{"compound": "Al4As3Sb", "space_group": "P3m1", "system": "on the lattice of Ga4As3Sb", "method": "PET-OMat-S (machine-learned potential)", "lowest ω_opt(Γ) (< 0 if imaginary) [1/cm]": 46.64}
{"compound": "tetragonal WIr₂In", "space_group": "P4/mmm, no. 123", "system": "(110)-oriented surface, film 8.1 angstroms in thickness", "method": "r2SCAN+SOC", "WF [eV]": 4.7}
{"compound": "Mg2Zn2Al", "space_group": "P4/mbm", "method": "DFT-r2SCAN", "plasma energy ħω_p [eV]": 7.62, "root mean square (RMS) electron velocity on the Fermi surface [×10⁵ m/s]": 11.3, "ρλ [×10⁻¹⁶ Ω m²]": 10.0, "lowest plasma frequency ωp [eV]": 7.19, "highest plasma frequency ωp in any direction [eV]": 8.42, "product of bulk resistivity and mean free path (ρ0λ) along the optimal axis [×10⁻¹⁶ Ω m²]": 8.59}
{"compound": "orthorhombic AuTe₂Cl", "space_group": "Cmcm, no. 63", "method": "r2SCAN+rVV10", "exfoliation energy normalised by in-plane area [meV Å⁻²]": 41.8, "layer exfoliation energy (ΔE_exf) [meV/atom]": 186, "N(EF) of the monolayer [per eV per atom]": 0.07, "single-layer band overlap [eV]": 0.12, "monolayer work function [eV]": 4.77}
{"compound": "C15 ZrMo₂", "space_group": "Fd-3m, no. 227", "method": "HSEsol", "magnetic moment per atom [μ_B/atom]": 0.0}
{"compound": "orthorhombic RhPt", "space_group": "Pmmn, no. 59", "method": "DFT-r2SCAN", "μ_0M_s [T]": 0.093, "spin polarization of the density of states at the Fermi level [%]": 18}
{"compound": "GaN", "system": "vacancy-assisted diffusion of substitutional Al on Ga sites, charge state -3", "method": "RPA+ on HSE06's orbitals", "remark": "this method missed its lab check", "(0 0 1) in-plane migration barrier [eV]": 2.18}
{"compound": "trigonal YAgP₂Se₆", "space_group": "P-31c, no. 163", "method": "r2SCAN+rVV10 shifted to the HSE06 gap", "theoretical absorption threshold measured from the band-gap energy [eV]": 0.18, "E_onset (direct absorption, α = 10/μm) [eV]": 3.00, "direct-transition absorption coefficient α(589 nm) [per μm]": 0.00, "ideal solar cell efficiency η (thickness L = 0.5 μm, direct absorption) [%]": 10.1}
{"compound": "trigonal Sr₃Sb₂", "space_group": "P-3m1, no. 164", "method": "r2SCAN+rVV10", "mean atomic volume [Å3/atom]": 38}
{"compound": "Ba3SrSn4O12", "space_group": "Pmmm", "method": "DFT-r2SCAN", "Pugh's ductility index (B/G)": 1.61, "speed of sound (longitudinal) [km/s]": 6.49, "transverse speed of sound [km/s]": 3.78, "average speed of sound [km/s]": 4.19, "Debye characteristic temperature [K]": 519, "minimum lattice thermal conductivity [W/mK]": 1.4}
{"compound": "orthorhombic Ba₃Sb₂O", "space_group": "Pbam, no. 55", "system": "F replacing O (F_O)", "method": "r2SCAN+rVV10 with HSE06 band edges", "remark": "further charges may be stable", "unpaired-spin count for q = +1": 0.00, "unpaired-spin count for q = 0": 1}
{"compound": "orthorhombic In₂AlBP₄", "space_group": "Amm2, no. 38", "method": "DFT-r2SCAN", "lowest ω_opt(Γ) (< 0 if imaginary) [1/cm]": 59.70, "mean κ_lat (T = 300 K) [W/mK]": 12.96, "average lattice thermal conductivity of the isotopically pure crystal at 300 K [W/mK]": 13.00}
{"compound": "BaCaMnO4", "space_group": "I4mm", "system": "+0.5% uniaxial strain along [001]", "method": "DFT-PBEsol", "remark": "doubtful", "harmonic mean of the directional hole effective masses [mₑ]": 1.683}
{"compound": "orthorhombic Sr₂CdAs₂", "space_group": "Cmc2₁, no. 36", "system": "temp. 600 K", "method": "r2SCAN+rVV10", "lattice thermal conductivity along the a axis within a single 100 nm grain [W/mK]": 1.1, "κL ∥ b (within one 100 nm grain) [W/mK]": 0.64, "lattice thermal conductivity κL of an individual 100 nm crystallite along the c axis [W/mK]": 0.81}
{"compound": "orthorhombic Rb₃CuCl₅", "space_group": "Ibam, no. 72", "method": "r2SCAN+rVV10 shifted to the HSE06 gap", "theoretical absorption threshold measured from the band-gap energy [eV]": 0.06, "E_onset (direct absorption, α = 10/μm) [eV]": 3.67, "direct-transition absorption coefficient α(589 nm) [per μm]": 0.00, "ideal solar cell efficiency η (thickness L = 0.5 μm, direct absorption) [%]": 13.9}
{"compound": "monoclinic Ni₂MnS₆", "space_group": "C2/m, no. 12", "method": "DFT-HSE06", "theoretical monolayer bandgap Eg [eV]": 0.88}
{"compound": "Bi2FeSnO6", "space_group": "P21/c", "system": "at 300 K", "method": "r2SCAN+U", "lattice thermal conductivity along the a axis within a single 100 nm grain [W/mK]": 1.6, "κL ∥ b (within one 100 nm grain) [W/mK]": 1.4, "lattice thermal conductivity κL of an individual 100 nm crystallite along the c axis [W/mK]": 1.7}
{"compound": "tetragonal Cd₂SSe", "space_group": "P4/mmm, no. 123", "method": "rSCAN", "remark": "doubtful: the gap is so narrow that the bands may be crossed or inverted", "theoretical direct gap Eg,dir [eV]": 1.027}
{"compound": "Tl2Cu2GeTe4", "space_group": "Fmm2", "system": "(110) surface, 8.3 Å film", "method": "DFT-PBEsol", "CBM depth below vacuum [eV]": 4.1}
{"compound": "orthorhombic KV₃O₇", "space_group": "Pmmn, no. 59", "method": "DFT-r2SCAN", "crystallographic density Dx [g/cm3]": 3.15, "formation energy with respect to competing phases [meV/atom]": 33, "cohesive energy per atom [eV per atom]": 5.73}
{"compound": "bismuthinite (Bi₂S₃)", "space_group": "Pnma, no. 62", "method": "r2SCAN+rVV10", "cohesion energy [eV per atom]": 3.32, "experiment": "cohesive energy 1393.7 kJ/mol (298 K, standard enthalpy of atomisation)"}
{"compound": "rhombohedral MgIn₂Se₂I₂", "space_group": "R-3m, no. 166", "system": "(0001)-oriented surface", "method": "r2SCAN+rVV10", "γ_surf [J/m2]": 0.1}
{"compound": "hexagonal Ca₃ZnIn₃Ge₂", "space_group": "P-62m, no. 189", "method": "DFT-r2SCAN", "plasma energy ħω_p [eV]": 3.34, "root mean square (RMS) electron velocity on the Fermi surface [×10⁵ m/s]": 5.61, "ρλ [×10⁻¹⁶ Ω m²]": 27.1, "lowest plasma frequency ωp [eV]": 3.31, "highest plasma frequency ωp in any direction [eV]": 3.40, "product of bulk resistivity and mean free path (ρ0λ) along the optimal axis [×10⁻¹⁶ Ω m²]": 26.1}
{"compound": "orthorhombic BaLuCuS₃", "space_group": "Cmcm, no. 63", "method": "DFT-r2SCAN", "me* [mₑ]": 0.57}
{"compound": "orthorhombic V₃Fe₅", "space_group": "Cmmm, no. 65", "method": "DFT-r2SCAN", "V 3d electron count per atom (filled states)": 3.9, "normalized first moment of the occupied V 3d projected density of states about EF [eV]": -2.45, "Fe 3d electron count per atom (filled states)": 6.7, "normalized first moment of the occupied Fe 3d projected density of states about EF [eV]": -2.90}
{"compound": "Bi2MoO6", "space_group": "Cmce", "method": "DFT-r2SCAN", "bismuth electric field gradient (Vzz) [×10²¹ V/m²]": -34.7, "bismuth electric field gradient (EFG) asymmetry parameter": 0.15, "modulus of the bismuth nuclear quadrupole coupling e²Qq/h [MHz]": 354, "max. NQR freq. (Bi) [MHz]": 58.9, "molybdenum electric field gradient (Vzz) [×10²¹ V/m²]": -14.6, "molybdenum electric field gradient (EFG) asymmetry parameter": 0.16}
{"compound": "tetragonal La₃In₄Ge", "space_group": "I4/mcm, no. 140", "system": "(101)-oriented surface", "method": "DFT-r2SCAN", "r2SCAN E_ads(NH₃, molecular) [eV]": -0.92}
{"compound": "Al4PAsSb2", "space_group": "P3m1", "system": "(11-20) surface, 10.3 Å film", "method": "DFT-r2SCAN", "theoretical direct gap Eg,dir [eV]": 1.509}
{"compound": "orthorhombic Y₃PS₂", "space_group": "Immm, no. 71", "method": "DFT-r2SCAN", "closest Y–P contact distance [angstrom]": 2.75, "closest Y–S contact distance [angstrom]": 2.79}
{"compound": "orthorhombic NpSiH", "space_group": "Cmcm, no. 63", "method": "DFT-r2SCAN", "mean atomic volume [Å3/atom]": 15}
{"compound": "BaCuN", "space_group": "C2/c", "method": "DFT-r2SCAN", "crystallographic density Dx [g/cm3]": 5.75, "formation energy with respect to competing phases [meV/atom]": -38, "cohesive energy per atom [eV per atom]": 4.06, "D(EF) [per eV per atom]": 0.02}
{"compound": "triclinic Rb₂Al₂V₂O₉", "space_group": "P-1, no. 2", "method": "DFT-r2SCAN", "energy above the hull (EAH) [meV/atom]": 31, "cohesive energy per atom [eV per atom]": 5.67, "crystallographic density Dx [g/cm3]": 3.11}